- AsCsRb [Pmma, orthorhombic]: r²SCAN+rVV10 Fermi-level DOS projected onto As 4s orbitals (per eV per As atom) 0.001, Fermi-level DOS projected onto As 4p orbitals (per eV per As atom) 0.89
- BiSc$_4$SeTe$_2$ [P2/m, monoclinic]: r2SCAN meta-GGA unscreened plasma energy of the conduction electrons 3.08 eV, lowest principal unscreened plasma frequency 2.59 eV, lowest plasmon excitation energy 16.33 eV, fraction of incident sunlight absorbed by an opaque specimen 58 %, daylight transmission at 10 nm thickness 49 %, energy width ΔE of the hyperbolic window 0.10 eV
- Bi$_2$CmO$_4$Br [P4/mmm, tetragonal]: r2SCAN meta-GGA heat of formation -2.06 eV atom⁻¹
- C$_2$H$_{10}$BGa [P2$_1$2$_1$2$_1$, orthorhombic]: r²SCAN+rVV10 EFG V$_{zz}$ (Ga) -31.3 ×10²¹ V/m², Ga-site field-gradient asymmetry parameter 0.69, Ga quadrupolar coupling magnitude 130 MHz, highest pure quadrupole resonance frequency of gallium 69.7 MHz, EFG V$_{zz}$ (B) -0.95 ×10²¹ V/m², B-site field-gradient asymmetry parameter 0.30
- K$_3$LiO$_9$Os$_2$ [P6$_3$/mmc, hexagonal]: r2SCAN meta-GGA heat of formation -1.56 eV atom⁻¹
- As$_3$ScSe$_6$ [P$\bar{1}$, triclinic]: r²SCAN+rVV10 density ρ 5.06 g cm⁻³, energy above the lowest-energy combination of other phases 14 meV/atom
- NbTe$_4$Zr$_4$ (110) surface [I4/m, tetragonal], outermost layer Te, subsurface Zr: r2SCAN meta-GGA surface energy σ 0.41 J m⁻²
- WCo3 [I4/mmm], Ru substituting for Co (site 3 of 3), 1 in 24: DFT (PBEsol) density of states N(E) averaged over approximately E$_F$ ± 0.4 eV 1.011 states/eV per atom, largest atomic spin magnetic moment 0.000 Bohr magnetons, spin polarisation in the vicinity of the Fermi level -0.82 %